Al3Ga4Mg (Pmma) by r2SCAN → field gradient Vzz (Mg) 0.38 ×10²¹ V/m², field gradient's asymmetry (Mg) 0.19, quadrupole coupling size (Mg) 1.82 MHz, highest NQR line (Mg) 0.544 MHz
CoGaMnPt (F-43m) by r2SCAN → electrons per atom (filled shells, Ga 4s) 1.2, band centre from the Fermi level (filled shells, Ga 4s) -7.64 eV, electrons per atom (filled shells, Ga 4p) 2.7, band centre from the Fermi level (filled shells, Ga 4p) -4.08 eV
S3SiZn (C2221), temperature: 300 by r2SCAN+rVV10 → lattice thermal conductivity along c at 300 K by the Boltzmann equation in r2SCAN 11.63 W/(m K)
Ce3La4N8Y (R-3m) by r2SCAN → electrons per atom (filled shells, La 5d) 1.5, band centre from the Fermi level (filled shells, La 5d) -2.52 eV, electrons per atom (filled shells, La 4f) 0.2, band centre from the Fermi level (filled shells, La 4f) -2.29 eV, electrons per atom (filled shells, Ce 5d) 1.6, band centre from the Fermi level (filled shells, Ce 5d) -2.74 eV
ordered Ga0.4Al0.6As0.4Sb0.6 (R3m), under 1.5 GPa pressure by HSE06 → lattice constant a 4.183 Å, lattice constant c 51.41 Å, density 4.703 g/cm³, mean distance to the nearest neighbour 2.524 Å, mean distance from the As site to its 4 nearest neighbours 2.503 Å
BaLaNO (R3m), (10-10) in-plane biaxial strain of +1.5% by ωB97X → calculated smallest direct gap 6.742 eV
silver tantalate (R-3) by r2SCAN → vibrational free energy (50 K) 58 meV/atom, vibrational free energy (100 K) 54 meV/atom, vibrational free energy (200 K) 40 meV/atom, vibrational free energy (298 K) 17 meV/atom, vibrational free energy (600 K) -91 meV/atom, vibrational free energy (1000 K) -290 meV/atom
ordered In0.5Ga0.5P0.25As0.75 (R3m), under 4 GPa pressure by r2SCAN → lattice constant a 4.045 Å, lattice constant c 40.01 Å, density 5.490 g/cm³, mean distance to the nearest neighbour 2.444 Å, shortest distance from In to its first shell of neighbours 2.515 Å, longest distance from In to its first shell of neighbours 2.590 Å
AgCd2GaSe4 (Pm) by r2SCAN+rVV10 → electrons per atom (filled shells, Ga 4p) 1.7, electrons per atom (filled shells, Se 4p) 4.9, band centre from the Fermi level (filled shells, Se 4p) -3.44 eV
ordered CsRbHgP0.5As0.5 (Pm) by r2SCAN → formation energy -0.31 eV/atom
SrBi2Nb2O9 (Cmc21) by r2SCAN → field gradient Vzz (Sr) -2.89 ×10²¹ V/m², field gradient's asymmetry (Sr) 0.09, quadrupole coupling size (Sr) 21.3 MHz, highest NQR line (Sr) 3.55 MHz, field gradient Vzz (Bi) -48.3 ×10²¹ V/m², field gradient's asymmetry (Bi) 0.45
alpha-gallium(III) nitride, Fe–Zn complex (Fe_{Ga}–Zn_{Ga}) by HSE06 (remark: shallow levels aren't counted) → highest stable charge 0 e, lowest stable charge -1 e